Computed values

With r2SCAN, we obtain for tetragonal BaCdO2 in #123 a magnetic moment of 0.00 μB/formula unit.

With r2SCAN+U, we obtain for orthorhombic NaTiF4 in #60 a magnetic moment of 0.00 μB/formula unit.

With r2SCAN, we obtain for hexagonal Zr5BSb3 in #193 a total magnetic moment of 0.00 μB per formula unit.

Calculations on CrCo2Al in Fm-3m with PBEsol yield a total magnetic moment of 3.0 μB per formula unit.

Calculations on monoclinic WSbO5 in #4 with r2SCAN+rVV10 yield a net moment of 0.00 μB/formula unit.

With HSE06, we obtain for rhombohedral RbGeCl3 in #160 a magnetic moment per formula unit of 0.00 μB.

With r2SCAN, we obtain for orthorhombic Ba3Sr2Ca3 in #71 a magnetic moment of 0.35 μB/formula unit.

With LDA, we obtain for orthorhombic FeNi2 in #69 (remark: another spin order may be lower) a net moment per formula unit of 3.83 μB.

Calculations on rhombohedral Cs2AgV3F12 in #166 with PBE+U (remark: another spin order may be lower) yield a total spin moment of 5.99 μB per formula unit.

Calculations on orthorhombic Co2HfO5 in #63 with r2SCAN yield a net magnetic moment per formula unit of 0.00 μB.

Calculations on monoclinic KTlRuCl6 in #5 with r2SCAN+rVV10 yield a magnetic moment of 0.00 μB per formula unit.

With r2SCAN+rVV10, we obtain for cubic Y4RhAg in #216 a total spin moment of 0.00 μB per formula unit.

With PBE, we obtain for cubic Mn8CN in #225 (remark: doubtful; another spin order may be lower) a total spin moment of 1.19 μB per formula unit.

Calculations on monoclinic KFe2F5 in #15 with r2SCAN yield a net moment per formula unit of 0.01 μB.

With r2SCAN, we obtain for cubic TaMn11Ga3Sn in #221 a magnetic moment per formula unit of 15.97 μB.

With r2SCAN, we obtain for orthorhombic Ti2CrCoPt2Al2 in #22 (remark: doubtful; another spin order may be lower) a net magnetic moment of 1.00 μB per formula unit.

With MN15-L, we obtain for orthorhombic MnNiO2 in #65 (remark: doubtful; another spin order may be lower) a total spin moment per formula unit of 6.60 μB.

With PBEsol, we obtain for tetragonal Ba2MnFeO6 in #123 a magnetic moment of 6.68 μB per formula unit.

Calculations on Mn2Co3NiAu2N in Fmm2 with r2SCAN (remark: another spin order may be lower) yield a total spin moment per formula unit of 11.98 μB.

With rev-vdW-DF2+SOC, we obtain for tetragonal Ni3Co4Al in #123 (remark: another spin order may be lower) a magnetic moment of 7.41 μB/formula unit.

Calculations on MnGa2O2F4 in P42/mnm with r2SCAN yield a total magnetic moment of 0.00 μB/formula unit.

Calculations on cubic TaW3 in #225 with r2SCAN yield a total spin moment per formula unit of 0.00 μB.

Calculations on Gd2Pd2Bi in P4/mbm with PBE+U (remark: other calculations of this phase find no net moment) yield a total spin moment of 14.73 μB per formula unit.

With r2SCAN+U, we obtain for trigonal CsPuMo2O8 in #164 a magnetic moment per formula unit of 5.00 μB.